## WO3 (tungsten trioxide) (Pnma)
r2SCAN results
remark: has imaginary modes
frequency of the most unstable phonon mode: -283 cm-1
ω_max: 1063 cm-1

## BGaH3KO10P2 (C2/c)
r2SCAN results
remark: has imaginary modes
frequency of the most unstable phonon mode: -478 cm-1
ω_max: 3634 cm-1
highest LO phonon frequency at Γ: 3634 cm-1

## K2OsBr6 (I4/mmm)
r2SCAN+rVV10 results
remark: has imaginary modes
frequency of the most unstable phonon mode: -29 cm-1
ω_max: 246 cm-1
highest LO phonon frequency at Γ: 246 cm-1